Computed values

formula  space group  case  method  remark  result
stibiocolumbite (NbSbO4)  -  hole self-trapping  DFT-r2SCAN  -  trapping energy 0.43 eV; level above valence band 1.34 eV; distortion energy 0.91 eV; hopping barrier 0.14 eV
LaOS  Cmce, orthorhombic  self-trapped electron polaron  DFT-r2SCAN  -  trapping energy 0.93 eV; level below conduction band 2.25 eV; distortion energy 1.32 eV
Cs3Al2Sb3  P21/m  self-trapped hole  r2SCAN+rVV10  no self-trapped carrier was found  trapping energy 0.00 eV
Th2O(PO4)2 (dithorium oxide phosphate)  Cmce, orthorhombic  hole self-trapping  DFT-r2SCAN  -  trapping energy 1.14 eV; level above valence band 2.75 eV; distortion energy 1.61 eV; hopping barrier 0.58 eV
GaCd2AgS4  I-42m, tetragonal  hole self-trapping  DFT-r2SCAN  no self-trapped carrier was found  trapping energy 0.00 eV
ordered InAs0.75P0.25  P-43m, cubic  hole self-trapping  r2SCAN+rVV10  no self-trapped carrier was found  trapping energy 0.00 eV
SnIn2O5  Cmcm, orthorhombic  hole self-trapping  DFT-r2SCAN  -  trapping energy 0.49 eV; level above valence band 1.58 eV; distortion energy 1.09 eV; hopping barrier 0.20 eV
CuAlCl4  P-42c  self-trapped hole  DFT-r2SCAN  -  trapping energy 0.26 eV; level above valence band 0.68 eV; distortion energy 0.42 eV; hopping barrier 0.11 eV
ordered Sc0.25Ga0.75N  Cm, monoclinic  self-trapped electron polaron  DFT-r2SCAN  no self-trapped carrier was found  trapping energy 0.00 eV
SnTiBa2O6  Fm-3m, cubic  self-trapped electron polaron  DFT-r2SCAN  -  trapping energy 0.59 eV; level below conduction band 1.42 eV; distortion energy 0.83 eV
ottemannite ditin trisulfide  -  self-trapped electron polaron  r2SCAN+rVV10  no self-trapped carrier was found  trapping energy 0.00 eV
Mg2B24C  P-4n2, tetragonal  self-trapped electron polaron  DFT-r2SCAN  no self-trapped carrier was found  trapping energy 0.00 eV
BS2 (boron disulfide)  P21/c, monoclinic  self-trapped electron polaron  r2SCAN+rVV10  -  trapping energy 0.73 eV; level below conduction band 1.81 eV; distortion energy 1.08 eV; hopping barrier 0.55 eV
AgSnO5P  C2/c, monoclinic  self-trapped electron polaron  DFT-r2SCAN  no self-trapped carrier was found  trapping energy 0.00 eV
SrTiO3 (strontium titanium oxide)  Imma, orthorhombic  self-trapped electron polaron  DFT-r2SCAN  By its imaginary polar vibration the perfect crystal would distort at 0 K, and these numbers are for the undistorted form; no self-trapped carrier was found  trapping energy 0.00 eV
Pt2CuS4  P2/m, monoclinic  hole self-trapping  DFT-r2SCAN  no self-trapped carrier was found  trapping energy 0.00 eV
KS2O3  Cc  self-trapped electron  DFT-r2SCAN  -  trapping energy 2.16 eV; level below conduction band 4.17 eV; distortion energy 2.01 eV; hopping barrier 0.91 eV
BaPdS2O8  C2/m, monoclinic  self-trapped electron polaron  DFT-r2SCAN  -  trapping energy 0.86 eV; level below conduction band 2.00 eV; distortion energy 1.14 eV; hopping barrier 0.29 eV
orthorhombic silicon(IV) sulfide  -  self-trapped electron polaron  r2SCAN+rVV10  no self-trapped carrier was found  trapping energy 0.00 eV
AsS (arsenic(II) sulfide)  Pbcn, orthorhombic  hole self-trapping  r2SCAN+rVV10  no self-trapped carrier was found  trapping energy 0.00 eV
ZnSe2O5  Pbcn  self-trapped hole  DFT-r2SCAN  no self-trapped carrier was found  trapping energy 0.00 eV
BaZr4P6O24  R-3, rhombohedral  hole self-trapping  DFT-r2SCAN  -  trapping energy 1.08 eV; level above valence band 2.62 eV; distortion energy 1.54 eV
ordered Mg0.25Zn0.75Se  P-43m, cubic  self-trapped electron polaron  DFT-r2SCAN  no self-trapped carrier was found  trapping energy 0.00 eV
scheelite scandium orthovanadate  -  hole self-trapping  DFT-r2SCAN  -  trapping energy 0.25 eV; level above valence band 1.01 eV; distortion energy 0.76 eV; hopping barrier 0.05 eV